DFT results

1. LaAu₂ZnGe₂ in P-3m1: PBEsol (remark: without LO-TO splitting) top optical phonon 188 cm-1
2. crystalline YZrN2 on amorphous Al2O3 with 7 O/nm² between them: r2SCAN (remark: a learned potential made the glass) work function of the parted electrode 4.576 eV
3. V₃WCr in C2/m: r2SCAN net moment 0.0 μB/atom
4. Ba₃NiRuIrO₉ in P-3m1: r²SCAN+U net moment 0.1 μB/atom